mBEEF run on KMgSb in P4/nmm finished: conventional cell volume (6 atoms) = 192.2 Å³, volume per atom = 32.03 Å³
PET-OMAD-S (machine-learned potential) run on rock-salt BaSe in Fm-3m finished: conventional cell volume (8 atoms) = 282.5 Å³
r²SCAN run on PtCu2 in #141 finished: conventional cell volume = 308.2 Å³, number of formula units Z = 8, volume per atom = 12.84 Å³
r²SCAN run on BaSrMg5Ag5 in #47 finished: conventional cell volume (Z = 1) = 288.6 Å³
SevenNet-l3i5 (machine-learned potential) run on osmium (Os) in #194 finished: conventional cell volume = 28.71 Å³, number of atoms in the cell = 2, volume per atom = 14.36 Å³
GGA-PBEsol run on SrPtPoO6 in P312 finished: conventional cell volume = 134.0 Å³, number of atoms in the cell = 9
r²SCAN run on CuVO3 in Cm finished: conventional cell volume = 145.7 Å³, number of formula units Z = 2
r2SCAN+rVV10 run on LaYGeI2 in #10 finished: conventional cell volume (10 atoms) = 349.7 Å³
r²SCAN run on K2TlCl3 in Immm finished: conventional cell volume = 382.8 Å³, number of atoms in the cell = 12, volume per atom = 31.90 Å³
GGA-PBE run on Si2SSe3 in #5 finished: conventional cell volume (24 atoms) = 632.3 Å³
HSE run on La2AgAuGa4 in #38 finished: conventional cell volume (Z = 2) = 340.0 Å³
r2SCAN+D3(BJ)-ATM run on ruthenium (Ru) finished: conventional cell volume (2 atoms) = 26.84 Å³
r²SCAN run on LuMg2 in Cmcm finished: conventional cell volume = 887.0 Å³, number of atoms in the cell = 36
WC run on NaCl-type lanthanum monotelluride finished: conventional cell volume (8 atoms) = 261.4 Å³, volume per atom = 32.67 Å³
r²SCAN run on MgTiNi2 in #225 finished: conventional cell volume = 212.9 Å³, number of formula units Z = 4, volume per atom = 13.31 Å³
LDA run on NiTe in R-3m finished: conventional cell volume (hexagonal axes) = 227.2 Å³, number of formula units Z = 6, volume per atom = 18.93 Å³
r²SCAN run on Ba4Mg2AgAuSn4 in #44 finished: conventional cell volume (24 atoms) = 812.0 Å³
rSCAN run on ReO3-type tungsten trioxide finished: conventional cell volume (4 atoms) = 55.06 Å³, volume per atom = 13.76 Å³
r²SCAN run on W3P in #121 finished: conventional cell volume = 465.3 Å³, number of formula units Z = 8
AM05 run on selenium (Se) in #152 finished: conventional cell volume (3 atoms) = 77.31 Å³
r²SCAN run on PbCdSSe in #156 finished: conventional cell volume (4 atoms) = 113.8 Å³
r²SCAN run on Hf2PdAu3 in #99 finished: conventional cell volume = 107.5 Å³, number of atoms in the cell = 6
MACE-MPA-0+D3(BJ) (machine-learned potential) run on LaScTa2O8 in C2 finished: conventional cell volume (Z = 2) = 299.4 Å³
r²SCAN run on PdAuSb4 in P4/mmm finished: conventional cell volume (6 atoms) = 151.3 Å³